Calculated properties

PBEsol with spin–orbit coupling run on cubic TaO [No. 221] finished: superconducting gap Δ = 0.20 meV, spread in the pairing gap Δ = 56 %, London penetration depth λ_L = 45 nm, coherence length in the superconducting state = 450 nm, phonon-enhanced Sommerfeld coefficient = 2.2 mJ/(K² mol of formula units), N(E_F) for both spins = 0.31 per eV per atom
PBEsol with spin–orbit coupling run on orthorhombic BaPtAs2 [No. 63] finished: superconducting gap Δ = 0.14 meV, spread in the pairing gap Δ = 66 %, London penetration depth λ_L = 66 nm, coherence length in the superconducting state = 570 nm, phonon-enhanced Sommerfeld coefficient = 4.7 mJ/(K² mol of formula units), N(E_F) for both spins = 0.33 per eV per atom
PBEsol with spin–orbit coupling run on hexagonal Y2Cu2Te [No. 187] finished: superconducting gap Δ = 0.025 meV, London penetration depth λ_L = 71 nm, coherence length in the superconducting state = 2200 nm, phonon-enhanced Sommerfeld coefficient = 11 mJ/(K² mol of formula units), N(E_F) for both spins = 0.69 per eV per atom, ħω_p = 3.3 eV
DFT-r2SCAN run on rhombohedral Zr5CN4 [No. 166] finished: superconducting gap Δ = 1.5 meV, spread in the pairing gap Δ = 41 %, London penetration depth λ_L = 36 nm, coherence length in the superconducting state = 74 nm, phonon-enhanced Sommerfeld coefficient = 12 mJ/(K² mol of formula units), N(E_F) for both spins = 0.30 per eV per atom
DFT-r2SCAN run on tetragonal Sr2CuGa7 [No. 115] finished: superconducting gap Δ = 0.21 meV, spread in the pairing gap Δ = 37 %, London penetration depth λ_L = 53 nm, coherence length in the superconducting state = 450 nm, phonon-enhanced Sommerfeld coefficient = 12 mJ/(K² mol of formula units), N(E_F) for both spins = 0.31 per eV per atom
DFT-r2SCAN run on orthorhombic CaPd5As2 [No. 71] finished: superconducting gap Δ = 0.91 meV, spread in the pairing gap Δ = 44 %, London penetration depth λ_L = 81 nm, coherence length in the superconducting state = 38 nm, phonon-enhanced Sommerfeld coefficient = 27 mJ/(K² mol of formula units), N(E_F) for both spins = 0.76 per eV per atom
DFT-r2SCAN run on hexagonal LaYPd4Sn2 [No. 187] finished: superconducting gap Δ = 0.053 meV, London penetration depth λ_L = 49 nm, coherence length in the superconducting state = 1700 nm, phonon-enhanced Sommerfeld coefficient = 14 mJ/(K² mol of formula units), N(E_F) for both spins = 0.50 per eV per atom, ħω_p = 4.8 eV
DFT-r2SCAN run on Zr5AlSn3 [P63/mcm] finished: superconducting gap Δ = 0.12 meV, London penetration depth λ_L = 86 nm, coherence length in the superconducting state = 350 nm, phonon-enhanced Sommerfeld coefficient = 21 mJ/(K² mol of formula units), N(E_F) for both spins = 0.67 per eV per atom, ħω_p = 2.8 eV
PBEsol with spin–orbit coupling run on LaIr2 [Fd-3m] finished: superconducting gap Δ = 0.093 meV, London penetration depth λ_L = 110 nm, coherence length in the superconducting state = 370 nm, phonon-enhanced Sommerfeld coefficient = 6.4 mJ/(K² mol of formula units), N(E_F) for both spins = 0.61 per eV per atom, ħω_p = 2.3 eV
PBEsol with spin–orbit coupling run on tetragonal LaIrGe [No. 109] finished: superconducting gap Δ = 0.073 meV, London penetration depth λ_L = 110 nm, coherence length in the superconducting state = 640 nm, phonon-enhanced Sommerfeld coefficient = 4.2 mJ/(K² mol of formula units), N(E_F) for both spins = 0.40 per eV per atom, ħω_p = 2.3 eV
DFT-r2SCAN run on Nb2Ge [I4/mcm] finished: superconducting gap Δ = 0.82 meV, spread in the pairing gap Δ = 78 %, London penetration depth λ_L = 78 nm, coherence length in the superconducting state = 49 nm, phonon-enhanced Sommerfeld coefficient = 8.1 mJ/(K² mol of formula units), N(E_F) for both spins = 0.67 per eV per atom